Calculated properties

Compound; Space group; Theory; Result
RhCo6Pt; P-6m2; r2SCAN; "volume of the unit cell 94.51 Å³; number of formula units Z 1"
BaSrRuO4; I4mm; PBEsol; "unit cell volume 197.3 Å³; number of atoms in the cell 14; volume per atom 14.09 Å³"
BaAs2O6; P-31m; r2SCAN; cell volume V (Z = 1) 122.0 Å³
Sr2MgBi2; Cmc21; SevenNet-0 (machine-learned potential); "volume of the conventional unit cell 725.3 Å³; number of atoms in the cell 20"